Simulation summary

Task: estimate the r2SCAN+rVV10 result for Cs$_6$GaK$_3$Sb$_4$ [P6$_3$/mmc, hexagonal].
Answer: energy above hull 0.0 meV/atom, cohesive energy 2.18 eV/atom, density 4.13 g/cm³ and formation energy with spin-orbit coupling -0.634 eV/atom
Experiment gives it a density of 4.075 g/cm³ (hexagonal, calculated from X-ray cell).

Q: What does r2SCAN+rVV10 give for AlSbSe$_3$ [Cmc2$_1$, orthorhombic]?
A: The energy above hull is 32 meV/atom, the cohesive energy is 3.54 eV/atom, the density is 4.65 g/cm³ and the formation energy with spin-orbit coupling is -0.604 eV/atom.

Q: What does r2SCAN give for Y3(BO3)S3 [P-1]?
A: The energy above hull is 15 meV/atom, the cohesive energy is 6.47 eV/atom and the density is 4.27 g/cm³.

Q: What does r2SCAN+rVV10 give for C$_{16}$H$_{38}$I$_2$N$_4$O$_2$ [P-1, triclinic]?
A: The energy above hull is 91 meV/atom, the cohesive energy is 4.13 eV/atom, the density is 1.77 g/cm³ and the formation energy with spin-orbit coupling is -0.261 eV/atom.